compound	space group	system	method	result
TaNbAsP	Pc	+1.5% biaxial strain in the (010) plane, other dimensions held	SevenNet-l3i5 (machine-learned potential)	lowest zone-center optical phonon frequency (negative if imaginary) 92.44 cm⁻¹
strontium lead sulfide Sr₄PbS₅	No. 139	-	PET-OMAD-S (machine-learned potential)	lowest zone-center optical phonon frequency (negative if imaginary) 36.76 cm⁻¹
Heusler GdInPd₂	-	-	PET-OMat-S (machine-learned potential)	lowest zone-center optical phonon frequency (negative if imaginary) 51.23 cm⁻¹
CdSSnTe	No. 25	on the lattice of CdHgSTe	DFT-PBEsol	lowest zone-center optical phonon frequency (negative if imaginary) -47.32 cm⁻¹
AgFeS₂ (silver iron sulfide)	No. 82	-	DFT-PBEsol	lowest zone-center optical phonon frequency (negative if imaginary) 38.20 cm⁻¹
InAlSe3	Cc	-	PET-MAD-S 1.6 (machine-learned potential)	lowest zone-center optical phonon frequency (negative if imaginary) 49.13 cm⁻¹
S₅SeSn₂Zr	No. 156	-	DFT (LDA)	lowest zone-center optical phonon frequency (negative if imaginary) 24.71 cm⁻¹
Ba₃V₂O₈ (barium orthovanadate)	No. 166	at 4 GPa	DFT-PBEsol	lowest zone-center optical phonon frequency (negative if imaginary) 37.89 cm⁻¹; average high-frequency dielectric constant 4.151; static refractive index n(0) averaged over directions 2.037; refractive index difference n_e − n_o 0.014